trigonal Al₄Ga₂O₉(011̄2) surface (space group P3̄c1, #165) by DFT (r2SCAN) -> surface energy 1.79 J/m2
CuHgTe2 (space group I-42d), (114) surface by r2SCAN+rVV10 -> surface energy 0.42 J/m2
monoclinic Ba₂SiTe₂Se₂(101̄) surface (space group P2₁/m, #11), Ba-terminated, with Te beneath by r2SCAN+rVV10 -> surface energy 0.32 J/m2
tetragonal CuSc₃Mg₂(110) surface (space group P4/mmm, #123), d_slab = 9.2 Å by WC (remark: doubtful: it includes the strain energy of another functional's geometry) -> surface energy 1.19 J/m2
tetragonal GaIr₂LaGe(100) surface (space group P4/nmm, #129), d_slab = 8.4 Å by hybrid DFT (HSE06) (remark: doubtful: it includes the strain energy of another functional's geometry) -> surface energy 1.46 J/m2
Fe4Pt5Ni (space group P4/mmm), (101) surface, 10.6 Å film by hybrid DFT (HSE06) (remark: doubtful: it includes the strain energy of another functional's geometry) -> surface energy 1.87 J/m2
triclinic Ta₂Zr₃Hf₂ZnO₁₆(101) surface (space group P1, #1) by DFT (r2SCAN) -> surface energy 1.43 J/m2
cubic BiK₃Te₃(110) surface (space group P2₁3, #198) by r2SCAN+rVV10 -> surface energy 0.31 J/m2
tetragonal BeTc₅Si₂(100) surface (space group I4/mcm, #140) by DFT (r2SCAN) -> surface energy 2.84 J/m2
rhombohedral TaNa₇O₆(0001) surface (space group R3, #146) by DFT (r2SCAN) -> surface energy 0.48 J/m2
Fe7Ga (space group I4/mmm), (001) surface by DFT (r2SCAN) -> surface energy 2.04 J/m2
InSe (space group I4/mmm), (103) surface by DFT (r2SCAN) -> surface energy 0.31 J/m2
cubic IrYSi(211) surface (space group P2₁3, #198) by DFT (r2SCAN) -> surface energy 1.78 J/m2
K3Mo2Br9 (space group P63/m), (10-11) surface, ending in Br over K by r2SCAN+U+rVV10 -> surface energy 0.20 J/m2
monoclinic In₂AgAsSe₂(101) surface (space group Cc, #9) by DFT (r2SCAN) -> surface energy 0.38 J/m2
CaIrIn4 (space group Pmma), (102) surface by DFT (r2SCAN) -> surface energy 0.96 J/m2